Simulation summary

Calculations on trigonal CuBaSeO6 (P312) with MACE-MPA-0 (machine-learned potential) yield a volume of the conventional unit cell (Z = 1) of 129.3 Å³.
Calculations on rhombohedral diantimony tritelluride with r2SCAN+rVV10 yield a volume of the conventional unit cell (hexagonal axes) of 492.6 Å³ and a number of atoms in the cell of 15.
Calculations on orthorhombic BiSnSc4 (Imma) with DFT (PBEsol) yield a volume of the conventional unit cell of 561.4 Å³ and a number of atoms in the cell of 24.
With DFT (r2SCAN), we obtain for Nb2VC3 (C2/m) a volume of the conventional unit cell of 253.4 Å³, a number of atoms in the cell of 24 and a volume per atom of 10.56 Å³.
With HISS, we obtain for Zr2PdSb3 (P-4m2) a volume of the conventional unit cell (Z = 1) of 132.9 Å³.
Calculations on tetragonal Zn2Ba2As2O (I4/mmm) with DFT (r2SCAN) yield a volume of the conventional unit cell (Z = 2) of 327.1 Å³.
Calculations on rhombohedral Ni7Ca2 (R-3m) with DFT (r2SCAN) yield a volume of the conventional unit cell (hexagonal axes) of 751.7 Å³ and a number of formula units Z of 6.
Calculations on cubic BeFeHf2 (Fm-3m) with DFT (r2SCAN) yield a volume of the conventional unit cell of 251.5 Å³ and a number of formula units Z of 4.
Calculations on YCl3 (Pmmn) with optPBE-vdW yield a volume of the conventional unit cell (Z = 2) of 224.6 Å³ and a volume per atom of 28.08 Å³.
With DFT (PBEsol), we obtain for ScTe (P63/mmc) a volume of the conventional unit cell of 195.3 Å³ and a number of atoms in the cell of 8.
Calculations on trigonal In2BSb3 (P-3m1) with DFT (PBEsol) yield a volume of the conventional unit cell of 139.6 Å³, a number of atoms in the cell of 6 and a volume per atom of 23.26 Å³.
With PET-OMAD-S (machine-learned potential), we obtain for orthorhombic Cd3PBi (Cmme) a volume of the conventional unit cell (Z = 4) of 515.2 Å³ and a volume per atom of 25.76 Å³.